Sc2HfRu3Si3 [Amm2]
functional: r2SCAN
remark: metallic, and in good metals electrons carry most of the heat
electron thermal conductivity ke at 300 K (WF law): 13 W/m-K
bulk modulus divided by modulus of rigidity: 1.68
vl: 6.44 km/s
speed of sound (transverse waves): 3.71 km/s
average sound speed v_avg: 4.12 km/s
TD: 493 K
minimum lattice thermal conductivity: 1.2 W/m-K

CaYPtGa [Amm2]
functional: r2SCAN
remark: metallic, and in good metals electrons carry most of the heat
electron thermal conductivity ke at 300 K (WF law): 12 W/m-K
bulk modulus divided by modulus of rigidity: 2.89
vl: 3.75 km/s
speed of sound (transverse waves): 1.83 km/s
average sound speed v_avg: 2.05 km/s
TD: 213 K
minimum lattice thermal conductivity: 0.50 W/m-K

Fe3C-type Pd3Si, at 300 kelvin
functional: r2SCAN
remark: metallic, and in good metals electrons carry most of the heat; the lattice part leaves out scattering by electrons, so may be too high
electron thermal conductivity ke at 300 K (WF law): 30 W/m-K
κL: 2.6 W/m-K
lattice contribution to thermal conductivity in the isotopically pure limit: 2.6 W/m-K
lattice thermal conductivity at a grain size of 100 nm: 2.1 W/m-K
lattice contribution to the thermal diffusivity: 0.98 mm²/s
heat capacity at constant volume (Cv): 2.65 MJ/(m³ K)
anharmonic phonon linewidth as a percentage of phonon frequency (weighted by heat capacity): 1.8

CaIr4Si3 [P4/mmm]
functional: r2SCAN
remark: metallic, and in good metals electrons carry most of the heat
electron thermal conductivity ke at 300 K (WF law): 62 W/m-K
bulk modulus divided by modulus of rigidity: 2.07
vl: 5.10 km/s
speed of sound (transverse waves): 2.76 km/s
average sound speed v_avg: 3.08 km/s
TD: 365 K
minimum lattice thermal conductivity: 0.94 W/m-K

Zr3Al4C6 [R-3m], at 300 K
functional: r2SCAN
remark: metallic, and in good metals electrons carry most of the heat; the lattice part leaves out scattering by electrons, so may be too high
electron thermal conductivity ke at 300 K (WF law): 20 W/m-K
a-axis lattice thermal conductivity: 30 W/m-K
b-direction phonon thermal conductivity kph: 30 W/m-K
lattice part of the thermal conductivity along c: 9.8 W/m-K

Ti2ZnN MAX phase, at 300 kelvin
functional: r2SCAN
remark: metallic, and in good metals electrons carry most of the heat; the lattice part leaves out scattering by electrons, so may be too high
electron thermal conductivity ke at 300 K (WF law): 21 W/m-K
κL: 9.2 W/m-K
lattice contribution to thermal conductivity in the isotopically pure limit: 9.5 W/m-K
lattice thermal conductivity at a grain size of 100 nm: 5.9 W/m-K
lattice contribution to the thermal diffusivity: 3.5 mm²/s
heat capacity at constant volume (Cv): 2.60 MJ/(m³ K)
anharmonic phonon linewidth as a percentage of phonon frequency (weighted by heat capacity): 1.8

NiAu7 [Fm-3m]
functional: r2SCAN
remark: metallic, and in good metals electrons carry most of the heat
electron thermal conductivity ke at 300 K (WF law): 150 W/m-K
bulk modulus divided by modulus of rigidity: 6.51
vl: 3.28 km/s
speed of sound (transverse waves): 1.17 km/s
average sound speed v_avg: 1.33 km/s
TD: 155 K
minimum lattice thermal conductivity: 0.48 W/m-K

W2NiRh [Pmm2]
functional: r2SCAN
remark: metallic, and in good metals electrons carry most of the heat
electron thermal conductivity ke at 300 K (WF law): 49 W/m-K
bulk modulus divided by modulus of rigidity: 2.39
vl: 5.42 km/s
speed of sound (transverse waves): 2.81 km/s
average sound speed v_avg: 3.14 km/s
TD: 389 K
minimum lattice thermal conductivity: 1.1 W/m-K

Zr3C2 [C2/m]
functional: r2SCAN
remark: metallic, and in good metals electrons carry most of the heat
electron thermal conductivity ke at 300 K (WF law): 32 W/m-K
bulk modulus divided by modulus of rigidity: 1.48
vl: 7.01 km/s
speed of sound (transverse waves): 4.18 km/s
average sound speed v_avg: 4.63 km/s
TD: 550 K
minimum lattice thermal conductivity: 1.4 W/m-K

YB12 [Fm-3m], at 300 kelvin
functional: r2SCAN
remark: metallic, and in good metals electrons carry most of the heat; the lattice part leaves out scattering by electrons, so may be too high
electron thermal conductivity ke at 300 K (WF law): 83 W/m-K
κL: 30 W/m-K
lattice contribution to thermal conductivity in the isotopically pure limit: 32 W/m-K
lattice thermal conductivity at a grain size of 100 nm: 18 W/m-K
lattice contribution to the thermal diffusivity: 12 mm²/s
heat capacity at constant volume (Cv): 2.63 MJ/(m³ K)
anharmonic phonon linewidth as a percentage of phonon frequency (weighted by heat capacity): 0.75
experiment: thermal conductivity 27.2 W/(m K) (293 K)